r²SCAN predicts that SrLa4Ag5 (P4/mmm) has a cell volume V (Z = 1) of 281.7 Å³.
LDA predicts that AcSbOSe2 (P4/nmm) has a cell volume V of 239.1 Å³, a number of atoms in the cell of 10 and a volume per atom of 23.91 Å³.
OFR2 gives Ti2MoGeSi5 (C2) a cell volume V (Z = 2) of 250.9 Å³.
r²SCAN gives Mg5VO6 (C2/m) a cell volume V of 225.6 Å³ and a number of atoms in the cell of 24.
PBEsol predicts that MgCd3HgS5 (R3m) has a cell volume V (hexagonal axes) of 732.0 Å³ and a number of formula units Z of 3.
vdW-DF3-opt2 gives WSeS (Pnnm) a cell volume V of 230.3 Å³, a number of atoms in the cell of 12 and a volume per atom of 19.19 Å³.
PBEsol predicts that Al3GaO6 (R3) has a cell volume V (hexagonal axes) of 265.4 Å³ and a number of formula units Z of 3.
PBEsol predicts that La2PdCuO6 (R-3) has a cell volume V (hexagonal axes) of 361.4 Å³, a number of atoms in the cell of 30 and a volume per atom of 12.05 Å³.
PBEsol gives USb2 (uranium diantimonide) (Pnma) a cell volume V of 312.0 Å³ and a number of formula units Z of 4.
rVV10 predicts that WPtTe4 (P2/m) has a cell volume V (Z = 1) of 165.5 Å³ and a volume per atom of 27.59 Å³.
PET-MAD-S 1.6+D3(BJ) (machine-learned potential) gives InAlN2 (I-42d) a cell volume V of 201.8 Å³ and a number of formula units Z of 4.
r²SCAN gives Zr2ZnIn (Pmmm) a cell volume V (Z = 1) of 80.73 Å³.
PBEsol gives ZnTl2Cl2 (I4/mmm) a cell volume V (Z = 2) of 341.0 Å³.
r2SCAN+rVV10 gives SrCa2InN (P4/mmm) a cell volume V of 127.3 Å³ and a number of formula units Z of 1.
r²SCAN gives AgCd(SO4)2 (C2/m) a cell volume V of 319.0 Å³ and a number of atoms in the cell of 24.
r²SCAN gives TiRhCu4 (F-43m) a cell volume V (Z = 4) of 299.8 Å³.
PBEsol gives Ag3Ni3In2Sb2 (Pmm2) a cell volume V (Z = 1) of 187.4 Å³.
MACE-MPA-0 (machine-learned potential) gives TiNbRu2 (P4/mmm) a cell volume V (Z = 1) of 61.07 Å³.
PBEsol gives LaSi2Ge3 (Imm2) a cell volume V of 234.7 Å³, a number of atoms in the cell of 12 and a volume per atom of 19.56 Å³.
r2SCAN+rVV10 gives Ag16Sn7TcTe8S16 (Fmm2) a cell volume V (192 atoms) of 5067 Å³ and a volume per atom of 26.39 Å³.
r²SCAN predicts that ZnAl2As2Te (Pca21) has a cell volume V (Z = 4) of 591.4 Å³.
PBE gives GeSi3O8 (P3) a cell volume V (12 atoms) of 199.9 Å³.
HSE06 gives ZnGe2O5 (C2/c) a cell volume V (32 atoms) of 361.9 Å³.
r²SCAN gives Al3InSb2As2 (Cmm2) a cell volume V of 437.8 Å³, a number of formula units Z of 2 and a volume per atom of 27.36 Å³.
r²SCAN gives V5Mo2 (R-3m) a cell volume V (hexagonal axes, 21 atoms) of 291.3 Å³.
PET-OMAD-S (machine-learned potential) predicts that HfTiZr2O8 (P-42m) has a cell volume V of 128.1 Å³ and a number of formula units Z of 1.
SevenNet-0 (machine-learned potential) gives ordered Ge0.8Sn0.2S0.2Te0.4Se0.4 (C2/m) a cell volume V of 515.0 Å³ and a number of atoms in the cell of 20.
HSE06 gives La3CuGeSe7 (P63) a cell volume V (24 atoms) of 619.2 Å³.
r2SCAN-L gives ordered Zr0.75Ti0.25O2 (P-43m) a cell volume V of 131.5 Å³ and a number of atoms in the cell of 12.
rVV10 predicts that VS2 (vanadium(IV) sulfide) (R-3m) (remark: not the ground state; doubtful) has a cell volume V (hexagonal axes) of 170.4 Å³ and a number of formula units Z of 3.
r²SCAN predicts that TlCu2Se2 (I4/mmm) has a cell volume V of 212.8 Å³ and a number of atoms in the cell of 10.
HSE06 gives Li2Mg2TlGaO6 (C2) a cell volume V (Z = 2) of 236.3 Å³.